Computed values

Formula, Space group, Theory, Result
Al₃GaBN₅, R3m, r2SCAN, unit cell volume (hexagonal axes) 292.5 Å³; number of formula units Z 3
SnPN3, Amm2, PBE, cell volume 141.1 Å³; number of formula units Z 2; volume per atom 14.11 Å³